Computed values

SnSi3O8 (Cmmm) / rigid-ion Morse (force field) / unit cell volume (24 atoms): 220.6 Å³
AgScP₂Se₆ (P3̄1c) / r²SCAN+D4 / unit-cell volume (20 atoms): 490.2 Å³ / volume per atom: 24.51 Å³
cubic Na₂S / DFT (PBEsol) / unit-cell volume (Z = 4): 274.3 Å³
BaThCd₄ (P6/mmm) / DFT (r2SCAN) / unit cell volume (6 atoms): 180.8 Å³